DFT results

| Crystal | Space group | System | Theory | Remark | Result |
|---|---|---|---|---|---|
| rhodium(III) iodide (RhI3) | #12 | - | r²SCAN+rVV10 | - | exfoliation energy 15.6 meV/Å^2; per-atom exfoliation energy 78 meV/atom; single-layer ionization energy (IE) 5.87 eV |
| BaPt2S4 | #11 | - | r²SCAN | - | frequency of the highest phonon mode 475 1/cm; highest longitudinal-optic mode frequency at the Brillouin zone centre 475 1/cm; first moment of the normalized phonon density of states 210 1/cm; Debye temperature from the mean lattice vibrational frequency 403 K; largest phonon band gap 61 1/cm; phonon zero-point energy E_ZP 39.0 meV/atom |
| CdIn2Po4 | #82 | - | r²SCAN+rVV10 | - | electron band mass 0.04 m0 |
| CsF6Se | #166 | - | r²SCAN shifted to the HSE06 gap | - | refractive index n (λ → ∞) 1.55; optical dielectric constant 2.41; index of refraction n for 589 nm light 1.42; static electronic birefringence 0.009; birefringence at 589 nm 0.025; lowest photon energy with direct absorption coefficient α_dir ≥ 1 μm⁻¹ 1.85 eV |
| amorphous Zr61Ti20La12Hf7 oxide | - | - | r²SCAN+rVV10 | a learned potential made the glass | ρ 5.558 g cm⁻³; Young's modulus of elasticity 129.313 GPa; avg. CN of cations 6.422; average distance between bonded atoms 2.146 Å; formation energy -3.620 eV atom⁻¹ |
| AlGaMgS4 | #82 | - | r²SCAN | - | Pugh's ductility index (B/G) 1.84; longitudinal speed of sound 5.37 km s⁻¹; S-wave velocity V_S 3.01 km s⁻¹; Debye velocity 3.35 km s⁻¹; characteristic Debye temperature Θ 355 K; minimum phonon thermal conductivity 0.80 W/m·K |
| tin monoxide (SnO) | #19 | (010) surface, 8.2 Å film | r²SCAN+D3(BJ)-ATM | - | surface energy 0.61 J m⁻² |
| amorphous Si–B–Ba–O–N (25 at.% Si, 10.2 at.% B, 2.7 at.% Ba, 50.3 at.% O and 11.8 at.% N) | - | - | r²SCAN+rVV10 | a learned potential made the glass | specific heat capacity in the harmonic approximation at 500 K 0.889 kJ/(kg K); specific heat capacity in the harmonic approximation at 600 K 0.953 kJ/(kg K) |
| AlV3 | #194 | - | RPA@r²SCAN | - | formation enthalpy -0.09 eV atom⁻¹ |
| Al3BaMg6 | #14 | - | r²SCAN | - | cell volume per atom 24.1 Å^3/atom |
| SiTe4Zn2 | #121 | - | MACE-MPA-0 (machine-learned potential) | - | cell volume per atom 31.2 Å^3/atom |
| Ag5Ba2Mg5 | #47 | - | r²SCAN | - | saturation magnetisation μ_0M_s 0.031 T; degree of spin polarisation at the Fermi energy 13 % |